Within HSE06, on the structure from r²SCAN+U, of the electrons alone, at long wavelengths, Ti5Mn6Ge7O30 [P-1] is found to have a n_max − n_min of 0.103 and a refractive index n of 2.062.